Formula & Space group & Functional & Remark & Result \\
\hline
CaPbO3 & Pnma & r2SCAN+rVV10 & - & cell volume V 270.7 Å³; number of atoms in the cell 20 \\
trigonal ScGe2SbTe5 & P3m1, No. 156 & rev-vdW-DF2 & - & cell volume V 262.5 Å³; number of atoms in the cell 9 \\
rhombohedral NaYbS2 & R-3m, No. 166 & r2SCAN & in a magnetic state that probably isn't this functional's lowest, since another run in it finds one of lower formation energy & cell volume V (hexagonal axes, Z = 3) 268.7 Å³ \\
tetragonal NiIn2 & P4/mmm, No. 123 & r2SCAN & - & cell volume V 58.68 Å³; number of atoms in the cell 3 \\
rhombohedral Sb2Ga2PAs3 & R3m, No. 160 & LDA & - & cell volume V (hexagonal axes) 618.5 Å³; number of formula units Z 3; volume per atom 25.77 Å³ \\
trigonal K3Mg2CdF9 & P-3m1, No. 164 & PET-MAD-S 1.6 (machine-learned potential) & - & cell volume V (Z = 1) 207.4 Å³ \\
SrScGa8 & C2/m & PET-OMat-S (machine-learned potential) & - & cell volume V (Z = 2) 407.3 Å³ \\
tetragonal Sc2AgCuCl8 & P-4, No. 81 & PBEsol & - & cell volume V (12 atoms) 330.7 Å³ \\